First-principles data

We ran r2SCAN on tetragonal Al4Co8Fe3Zr [No. 123] and found that its E_form is -0.39 eV per atom.

We ran r2SCAN on a HfGe2 contact to InGaP2(001) and found that its interface energy E_int is -0.0749 J/m^2.

When rhombohedral Mg2P2Se6 [No. 148] (at T = 300 K) is calculated with r²SCAN+rVV10, the median MFP of heat-carrying phonons is 54 nm, the median phonon group velocity (heat-carrying modes) is 2.4 km/s and the thermal-conductivity-weighted median phonon lifetime is 18 ps.

When (H3O)2H2P2O6 [Pccn] is calculated with r²SCAN+rVV10, the electron effective mass along b is 0.90 m0, the electron effective mass along c is 1.1 m0 and the me*[100] is 2.3 m0.

When Na2AgAs [Cmcm] is calculated with r2SCAN, the electron effective mass for density of states calculations is 0.70 m0, the effective density of states in the conduction band at 300 K is 1.5e+19 per cm³, the energy separation to the next conduction band is 0.04 eV, the hole effective mass mp* is 0.62 m0, the hole DOS effective mass is 0.93 m0 and the valence band effective density of states Nv at 300 K is 2.3e+19 per cm³.

We ran r2SCAN on rhombohedral BeSTe3Zn3 [No. 160] and found that its E_form is -0.59 eV per atom.

When NdSe(100)/Co2Al9(001) is calculated with r²SCAN+rVV10, the interfacial work of separation is 1.72 J/m^2, the closest atomic contact across the interface is 2.57 Å and the work function of the film minus that of the substrate is -2.01 eV.

When trigonal BPt [No. 164] is calculated with PBEsol + spin-orbit coupling, the phonon energy ħω below which 50% of the resistivity ρ(77 K) arises is 9.6 meV.

When TiRu2Ge [P4/mmm] is calculated with r2SCAN, the cell volume per atom is 13.8 Å³/atom.

When orthorhombic B4MoY [No. 55] (at T = 300 K) is calculated with r2SCAN, the phonon frequency below which 50% of the heat is carried for a grain size of 100 nm is 134 cm⁻¹ and the phonon frequency below which 90% of the heat is carried for a grain size of 100 nm is 217 cm⁻¹.

We ran r2SCAN on tetragonal AgBiCaF6 [No. 102] (remark: has imaginary modes) and found that its high-frequency dielectric constant is 2.53, its refractive index is 1.59, its n_max − n_min is 0.053, its below-gap reflectance is 0.052, its electronic contribution to the polarizability is 12.5 Å³ per formula unit and its frequency of the highest polar LO mode is 478 cm⁻¹.

When monoclinic Ca3Na2NpS6 [No. 12] is calculated with r2SCAN, the energy above hull (E_hull) is 13 meV atom⁻¹, the E_coh per atom is 4.63 eV per atom, the mass per unit volume is 3.61 g cm⁻³ and the heat of formation with spin-orbit effects included is -2.088 eV per atom.

We ran r2SCAN on orthorhombic Cu5NiPd6 [No. 65] and found that its computed band-gap energy is 0.00 eV.

We ran r2SCAN on cubic Al3As4In [No. 215] (remark: signs depend on the cell's orientation) and found that its second-harmonic generation coefficient d14 is 40.0 pm/V.

When neutral V_Ta (site 1 of 2) in monoclinic C3Si2Ta [No. 8] (36-atom host supercell) is calculated with TPSS, the density of states N(E) averaged over approximately EF ± 0.4 eV is 0.186 states/eV per atom.

We ran r2SCAN on tetragonal LaRu2Sb2 [No. 129] and found that its Ru–Sb nearest-neighbor distance is 2.58 Å and its La–Ru nearest-neighbor distance is 3.45 Å.

We ran r2SCAN on the (001) surface of Sc3CuO [Cmcm] (ending in half a plane of O over Sc) and found that its Δz of surface O (positive away from the slab center) is -0.22 Å.

We ran r²SCAN+U on Ni2(OH)3Cl [R-3m] and found that its saturation magnetic polarisation Js is 0.49 T.

When cubic H6Sr2V [No. 225] is calculated with r2SCAN, the magnetic moment per atom is 0.00 μB/atom.

We ran HSE06 on tetragonal CuOScSe [No. 129] and found that its computed minimum direct band gap is 2.41 eV and its computed band gap with SOC is 2.23 eV.

When Bi2Te3 [P-3m1] is calculated with HSE06 + spin-orbit coupling, the intrinsic electron or hole concentration at 300 K is 1.2e+18 per cm³, the intrinsic electron or hole concentration at 600 K is 1e+19 per cm³ and the intrinsic electron or hole concentration at 900 K is 2.8e+19 per cm³.

When tetragonal HoPd2Si2 [No. 139] is calculated with r2SCAN, the ε1 at 633 nm is -5.6 and the imaginary dielectric function ε2(633 nm) is 12.

We ran r²SCAN+rVV10 on triclinic Br6CsHPd [No. 2] and found that its size of the H NMR quadrupolar coupling CQ is 0.032 MHz and its highest H NQR frequency is 0.026 MHz.

We ran r2SCAN on hexagonal Ba3CoN3(20-21) [No. 176] and found that its surface energy σ is 0.57 J/m^2.